First-principles data

Ge7C (Amm2) was studied in PBEsol+D3(BJ), where its volume of the conventional unit cell (Z = 2) equals 312.5 Å³.
Within r²SCAN, MgAg5Zn4 (C2221) is found to have a volume of the conventional unit cell of 640.4 Å³ and a number of formula units Z of 4.
Within r²SCAN, Pb2GeTe4 (P21/m) is found to have a volume of the conventional unit cell (Z = 2) of 484.5 Å³ and a volume per atom of 34.61 Å³.
Tl2MnCl5Br (I4mm) was studied in GGA-PBEsol, where its volume of the conventional unit cell (18 atoms) equals 450.8 Å³.